- HoS (100)/CdO (100): r2SCAN+rVV10 (remark: this method failed a lab check: work of separation) work of separation 2.69 J/m2
- MoP2 (molybdenum diphosphide) (space group Cmc21), +0.75% uniaxial strain along [100]: PET-OMAD-S (machine-learned potential) volume 14 Å³/atom
- PaPdSi (space group P3m1): r2SCAN lightness (L*) 76, a* coordinate in CIELAB color space 7, CIELAB b* (+ yellow, − blue) 0.00, C* 7
- SrHg2O2Cl2 (space group P21/c), Hg vacancy, site 4e at 0.4 0.67 0.37: HSE06 E(+2/+1) - E_VBM 0.89 eV, E_CBM - E(+2/+1) 2.19 eV, E(-1/-2) - E_VBM 1.63 eV, E_CBM - E(-1/-2) 1.45 eV
- Ag2MnAuCl6 (space group P1): r2SCAN Curie transition temperature 62 K, mean-field transition temperature TMF 83 K, paramagnetic Curie temperature θp 83 K, total magnon bandwidth W_mag 18 meV
- Y2Fe2In (space group Cmmm): r2SCAN net magnetization 0.8 Bohr magnetons per atom
- Tl2ReBr2Cl4 (space group I4/mmm): r2SCAN+rVV10 Re–Cl nearest-neighbor distance 2.35 angstrom, Re–Br nearest-neighbor distance 2.51 angstrom, Tl–Br nearest-neighbor distance 3.48 angstrom
- Nb2Ni2GeSi (space group P4mm): r2SCAN+rVV10 density of states within about 0.2 eV of the Fermi energy 0.789 states/eV per atom
- Mn2Co4InSn (10-11) surface (space group R-3m): r2SCAN surface energy per unit area 1.6 J/m2
- NaLuPd6O8 (space group Pm-3): HSE06 calculated Eg 0.5 eV
- Bi (0001)/cubic LaAlO3 (110): r2SCAN+rVV10 (remark: this method failed a lab check: work of separation) work of separation 0.40 J/m2
- Sn3Ge4Si5 (space group Pm), As substituting for Ge (As_Ge) (next to 2 Ge and 2 Si), 1 in 8: PET-OMat-S (machine-learned potential) energy of substitution 0.3 eV
- I41/amd YSi2(103) on Ibam SiSe2(100): r2SCAN+rVV10 minimum atom–atom distance between film and substrate 3.06 angstrom, dipole-induced potential shift at the interface 0.31 eV
- Y8Sb3Te4S (space group R-3m): HSE06 density of states within about 0.4 eV of the Fermi energy 0.364 states/eV per atom
- BiSbS3 (space group Pnma), holes: HSE06+SOC maximum PF/τ at 300 K 13 ×10¹⁰ W/(m K² s), maximum PF/τ at 600 K 24 ×10¹⁰ W/(m K² s), maximum PF/τ at 900 K 33 ×10¹⁰ W/(m K² s)
- Sc6Ni2Rh (space group Immm): r2SCAN Sc 3d PDOS per atom integrated over occupied states 1.9, centroid of the occupied Sc 3d PDOS (EF = 0) -1.55 eV, Ni 3d PDOS per atom integrated over occupied states 8.9, centroid of the occupied Ni 3d PDOS (EF = 0) -2.32 eV, Rh 4d PDOS per atom integrated over occupied states 8.4, centroid of the occupied Rh 4d PDOS (EF = 0) -2.74 eV
- AcPaS4 (space group P4/mmm): r2SCAN+rVV10 basal-plane hole effective mass 0.41 m₀, c-axis hole mass mh,c 2.0 m₀
- Na2SrSn3O8 (space group R3m): r2SCAN distance to the convex hull 80 meV atom⁻¹, energy of cohesion 4.64 eV/atom, theoretical density 5.09 g/cc, SOC-corrected formation energy -2.026 eV/atom
- Mg2ZrO4 (space group Imma): r2SCAN net magnetization 0.0 Bohr magnetons per atom
- Lu2ScO2 (space group I4/mmm): HSE06 (remark: without LO-TO splitting) highest phonon wavenumber at q = 0 (without LO–TO splitting) 583 cm^-1
- YPd4P2 (space group Cmmm): r2SCAN 450 nm reflectance 46 %, 550 nm reflectance 52 %, 633 nm reflectance 56 %, 650 nm reflectance 56 %
- brannerite-type CuV2O6 (space group C2/m): r2SCAN calculated direct-gap volume deformation potential aV 0.47 eV, volume dependence of the magnetic moment, ∂ln m/∂ln V 0.17, B 26.3 GPa
- C8H18N8O4S2 (space group P21/c): r2SCAN+rVV10 c-axis electron effective mass 2.8 m₀, electron mass parallel to the b-axis 6.3 m₀
- Th2Ga (space group I4/mcm): r2SCAN E_f -0.4 eV/atom